DFT results

Crystal; Space group; Case; Method; 0–0 transition energy for electron capture starting from charge state 0 [eV]; Relaxation energy E_rel (electron capture, initial charge 0) [eV]; Mean energy of the phonons coupled to electron capture by a center of charge 0 [meV]; Lower limit on the Huang–Rhys factor for electron capture by a center of charge 0; Classical barrier for electron capture by multiphonon emission at a center of charge 0 [eV]; Free-to-bound emission peak (radiative electron capture, initial q = 0) [eV]
Sr2Ge3O8; C2/m; Al on the Ge site, site 4h at 0 0.26 0.5; r2SCAN with HSE06 band edges; 3.09; 1.34; 63; 21.3; 0.58; 1.76